Compound  Space group  System  Theory  Remark  Result
Ti4GaSiN2  P-6m2  -  r2SCAN meta-GGA  -  N(E) within ~0.2 eV of EF 0.464 states/eV per atom
ZrTiZn  P4/mmm  -  r²SCAN-L  -  N(E) within ~0.2 eV of EF 1.029 states/eV per atom
MoCoSi  F-43m, cubic  -  DFT (PBEsol)  -  N(E) within ~0.2 eV of EF 1.411 states/eV per atom; mean Fermi velocity ⟨vF⟩ 1.869 10⁵ m/s; spin polarization near the Fermi level 27.61 %; G_Hill 89.67 GPa; polycrystalline Young's modulus (Hill) 237.2 GPa; largest atomic spin magnetic moment 0.267 Bohr magnetons
CaCo2Si2 (100)  I4/mmm, tetragonal  d_slab = 11.5 Å  HSE06 hybrid DFT  -  N(E) within ~0.2 eV of EF 0.347 states/eV per atom
LaAuGa  P6_3/mmc, hexagonal  -  DFT-LDA  -  N(E) within ~0.2 eV of EF 0.733 states/eV per atom
Ni6SiGa  P4/mmm  -  HISS  doubtful: the average over energy may be far from the value at the Fermi level itself, and can even change the other way  N(E) within ~0.2 eV of EF 0.133 states/eV per atom
Y3Ni2AuAl3  P-62m, hexagonal  -  OFR2  -  N(E) within ~0.2 eV of EF 0.738 states/eV per atom
Zn3In  Cmcm  (010) surface, 12.6 Å film  HSE12  -  N(E) within ~0.2 eV of EF 0.249 states/eV per atom
Hf5Ir  C2/m, monoclinic  -  r2SCAN meta-GGA  -  N(E) within ~0.2 eV of EF 0.992 states/eV per atom; G_Hill 59.29 GPa; polycrystalline Young's modulus (Hill) 152.5 GPa; ν (Hill average) 0.286; longitudinal acoustic velocity (polycrystalline average) 3.681 km s⁻¹; transverse wave speed cT in a polycrystalline solid 2.014 km s⁻¹
Sn3Si2  R-3m  -1% biaxial strain in the (0001) plane  r2SCAN meta-GGA  -  N(E) within ~0.2 eV of EF 0.042 states/eV per atom; E_strain 2.461 meV/atom; average of the two in-plane principal stresses (tension taken as positive) -1.349 GPa
LuAl2Si2  P-3m1, trigonal  (0001) plane strained biaxially by +0.8%  DFT (PBEsol)  -  N(E) within ~0.2 eV of EF 0.283 states/eV per atom; E_strain 1.154 meV/atom; average of the two in-plane principal stresses (tension taken as positive) 1.199 GPa
IrAgIn2  Pmmm, orthorhombic  -  BLYP  -  N(E) within ~0.2 eV of EF 0.339 states/eV per atom; mean Fermi velocity ⟨vF⟩ 7.919 10⁵ m/s